Simulation summary

hexagonal In2Mg3Ca3 (#189) by r2SCAN meta-GGA -> magnetization 0.019 T, P(E_F) 17 %
Cs3Na2ScF9 (P-3m1) by r2SCAN meta-GGA -> magnetization 0.045 T, P(E_F) -100 %
hexagonal IrFe3Y2 (#194) by r2SCAN meta-GGA -> magnetization 0.77 T, P(E_F) -24 %
orthorhombic Rh3Ba2 (#43) by r2SCAN meta-GGA -> magnetization 0.041 T, P(E_F) -20 %
monoclinic Fe12Zr2As7 (#6) by r2SCAN meta-GGA -> magnetization 0.44 T, P(E_F) -38 %
cubic Co6Nb3Si2 (#229) by r2SCAN meta-GGA -> magnetization 0.24 T, P(E_F) -22 %
cubic Cu7Cr (#225) by r2SCAN meta-GGA -> magnetization 0.52 T, P(E_F) -30 %
cubic RhCoHfSc (#216) by r2SCAN meta-GGA -> magnetization 0.18 T, P(E_F) 68 %
orthorhombic Co10ScLa (#47) by r2SCAN meta-GGA -> magnetization 1.09 T, P(E_F) -62 %
triclinic Ti3Mn3Sb2O16 (#1) by r2SCAN+U -> magnetization 0.46 T
cubic AlLa4Ge (#216) by r2SCAN meta-GGA -> magnetization 0.11 T, P(E_F) 17 %
Cs4EuBr6 (R-3c) by r2SCAN+rVV10 -> magnetization 0.18 T
tetragonal Pt2Pd3 (#139) by r2SCAN meta-GGA -> magnetization 0.30 T, P(E_F) -48 %
tetragonal RuFeV2 (#123) by r2SCAN meta-GGA -> magnetization 0.27 T, P(E_F) 12 %
monoclinic Ba6Te5 (#12) by r2SCAN+rVV10 -> magnetization 0.020 T, P(E_F) -26 %
trigonal Ti3N2 (#164) by r2SCAN meta-GGA -> magnetization 0.12 T, P(E_F) -2 %
CsPbPdCl6 (C2) by r2SCAN+rVV10 -> magnetization 0.040 T
Y5Cu2Au (I4/mcm) by r2SCAN meta-GGA -> magnetization 0.091 T, P(E_F) -14 %
monoclinic Na4O6 (#9) by r2SCAN meta-GGA -> magnetization 0.20 T, P(E_F) -100 %
monoclinic ZrYBa2O6 (#12) by r2SCAN meta-GGA -> magnetization 0.073 T, P(E_F) -100 %
Cs2EuCl4 (I4/mmm) by r2SCAN+rVV10 -> magnetization 0.31 T
triclinic C28H28CoN2O6 (#2) by r2SCAN+rVV10 -> magnetization 0.061 T
rhombohedral PuInNa2Br6 (#146) by r2SCAN+U -> magnetization 0.17 T
tetragonal RhNiMnGe (#119) by r2SCAN meta-GGA -> magnetization 0.98 T, P(E_F) 1 %
monoclinic ZnCuBi2Ba2F14 (#15) by r2SCAN meta-GGA -> magnetization 0.038 T
cubic Ni4MgCu3O12 (#204) by r2SCAN+U -> magnetization 0.19 T, P(E_F) 100 %
rhombohedral UAs (#166) by r2SCAN meta-GGA -> magnetization 0.64 T, P(E_F) 60 %
orthorhombic ZnAuLa2Ge2 (#25) by r2SCAN meta-GGA -> magnetization 0.023 T, P(E_F) 5 %
monoclinic ReAg3Br2Cl6 (#12) by r2SCAN+rVV10 -> magnetization 0.080 T, P(E_F) 100 %
tetragonal PuBaKBr6 (#102) by r2SCAN+U -> magnetization 0.15 T
TiCr5Ga2 (P-4m2) by r2SCAN meta-GGA -> magnetization 0.12 T, P(E_F) -39 %
CrTi3V2(PO4)6 (R3) by r2SCAN+U -> magnetization 0.11 T